First-principles data

[HSE06] BaMgAu2Zn2 in C2/m, neutral interstitial O (O_i), 24 atoms per supercell: mean density of states in a window of roughly ±0.4 eV centred on EF = 0.320 states/eV per atom
[r2SCAN] AgCuWS4 in I222: K0 = 20 GPa
[r2SCAN] Ba2Au3Zn4Bi in P-4m2: principal component of the electric field gradient at the barium site = 1.94 ×10²¹ V/m², Ba quadrupolar asymmetry parameter ηQ = 0.07, magnitude of the Ba quadrupole coupling constant = 11.1 MHz, maximum barium nuclear quadrupole resonance (NQR) frequency = 5.54 MHz, principal component of the electric field gradient at the bismuth site = -56.7 ×10²¹ V/m², Bi quadrupolar asymmetry parameter ηQ = 0.00
[r2SCAN+rVV10] La4GeBiTe2 in P2/m: volume = 34 Å3/atom
[Boltzmann equation in PET-MAD, on a structure that the potential relaxed and DFT didn't] ordered Ga0.75Al0.25N in Pmn21, temperature: 300: relative weight of the Wigner coherence term in κ_lat at 300 K (BTE with an ML interatomic potential) = 0.15 %, fractional four-phonon scattering rate Γ4/Γ_tot of heat-carrying phonons at 300 K from the Boltzmann transport equation (BTE) using an ML interatomic potential = 2.9 %, thermal-conductivity-weighted median phonon mean free path at 300 K from the BTE with a machine-learning interatomic potential = 550.7 nm, a-axis lattice thermal conductivity at 300 K (BTE, machine-learned potential) = 120.69 W/(m·K), κL along b at 300 K (BTE, MLIP) = 122.39 W/(m·K), c-axis κ_lat at 300 K from Boltzmann transport with a machine-learned force field = 122.54 W/(m·K)
[PBEsol] Ca3GeO5 in P-43m: volume = 14 Å3/atom
[r2SCAN] Zr7P4 in C2/m, (001)-oriented surface, terminated by Zr over Zr and P: mean surface energy γ = 1.69 J m-2, average tensile surface stress (τ11 + τ22)/2 = 3.3 N/m
[r2SCAN] CoIrPd in Pmmn: calculated bandgap energy = 0.0 eV
[r2SCAN+rVV10] SbOSe in C2: second-order elastic constant C11 = 90.6 GPa, second-order elastic constant C12 = 10.7 GPa, second-order elastic constant C13 = 13.8 GPa, second-order elastic constant C22 = 31.8 GPa, second-order elastic constant C23 = 13.4 GPa, second-order elastic constant C33 = 28.6 GPa
[HSE06] ScNi2 in Fd-3m: minimum optical phonon frequency ω_min at the Γ point (imaginary modes negative) = 97.29 1/cm
[r2SCAN+U] EuFeTeO6 in P-31c: average phonon wavenumber = 361 1/cm, Debye temperature ΘD based on the mean phonon frequency ⟨ω⟩ = 692 K, largest phonon band gap = 28 1/cm, vibrational zero-point energy = 67.0 meV per atom, isochoric specific heat capacity (298 K) = 0.395 J/(g K)
[r2SCAN+rVV10 with HSE06 band edges] Ra2SrSe3 in P-3m1, N-for-Se substitution (N_Se), Wyckoff 1b, (x, y, z) = (0, 0, 0.5): unpaired-spin count for q = +2 = 1, unpaired-spin count for q = +1 = 0.00, unpaired-spin count for q = 0 = 1, unpaired-spin count for q = -1 = 0.00
[HSE06] neptunium(III) fluoride (NpF3) in P63/m: calculated bandgap energy = 3.5 eV
[r2SCAN] Ba2In3Al4Sn in P-4m2: DOS at the Fermi level = 0.23 per eV per atom
[r2SCAN+rVV10] SrAgBi in P63/mmc: dν/dP of the highest-wavenumber mode = 5.1 cm-1/GPa, Grüneisen parameter γi of the highest-wavenumber mode = 1.40, minimum phonon Gruneisen parameter with a low-frequency cutoff of 50 cm-1 = 1.1, bulk modulus = 39 GPa
[r2SCAN] BaPd3Ge in Imma: reflectance (λ = 450 nm) = 53 %, reflectance (λ = 550 nm) = 50 %, reflectance (λ = 633 nm) = 49 %, reflectance (λ = 650 nm) = 50 %